First-principles data

MgSn3O4 (space group P4mm) | PBE+D3(BJ) | volume of the unit cell (Z = 1) 138.2 Å³
CrSbS3 (chromium antimony trisulfide) (space group No. 62) | r2SCAN+rVV10 | volume of the unit cell (Z = 4) 406.6 Å³ | volume per atom 20.33 Å³
AlB2-type zirconium diboride | HSE06 | volume of the unit cell (3 atoms) 30.46 Å³
NaLiAl2O4 (sodium lithium aluminum oxide) (space group No. 20) | PBE | volume of the unit cell (32 atoms) 381.0 Å³
AuCu6In intermetallic (space group No. 187) | PET-OMat-S (machine-learned potential) | volume of the unit cell (8 atoms) 110.5 Å³
RuIr3 (space group Pmmm) | PET-MAD-S 1.6 (machine-learned potential) | volume of the unit cell (Z = 1) 56.38 Å³ | volume per atom 14.09 Å³
NbNi2Si2 (niobium nickel silicide) (space group No. 139) | LDA | volume of the unit cell 124.3 Å³ | number of atoms in the cell 10
Hg3PdRh4FeMn3 (space group No. 25) | r2SCAN | volume of the unit cell 195.8 Å³ | number of atoms in the cell 12 | volume per atom 16.32 Å³
TiAg2Al5 intermetallic (space group No. 139) | vdW-DF-cx | volume of the unit cell 255.3 Å³ | number of formula units Z 2
Al2TiO5 (space group P-1) | r2SCAN | volume of the unit cell 149.1 Å³ | number of atoms in the cell 16
TiV2Ir9 intermetallic (space group No. 123) | r2SCAN | volume of the unit cell 167.6 Å³ | number of formula units Z 1 | volume per atom 13.97 Å³
Ti3VWSi3 (titanium vanadium tungsten silicide) (space group No. 182) | r2SCAN | volume of the unit cell 234.8 Å³ | number of atoms in the cell 16 | volume per atom 14.68 Å³
MnPd5Au2 intermetallic (space group No. 123) | r2SCAN | volume of the unit cell (Z = 1) 124.3 Å³
Ti3Mn5Al (space group Ama2) | r2SCAN | volume of the unit cell (Z = 8) 1058 Å³
LaSb3S6 (space group P21/m) | r2SCAN+rVV10 | volume of the unit cell (Z = 2) 511.2 Å³
Zr2WTa3 intermetallic (space group No. 166) | rev-vdW-DF2 | volume of the unit cell (hexagonal axes, Z = 3) 352.5 Å³